Simulation summary

crystal  symmetry  case  theory  result
Ga2SnVO4  C2/m, #12  -  r²SCAN+U+rVV10  ΔEf -1.8 eV atom⁻¹
LuInO3  P21/m, #11  lattice fixed to that of LuYO3  GGA-PBEsol  minimum optical phonon frequency ω_min at the Γ point (imaginary modes negative) 84.56 cm-1; mean electronic dielectric constant ε∞ 4.282; long-wavelength refractive index n∞ averaged over polarisation directions 2.069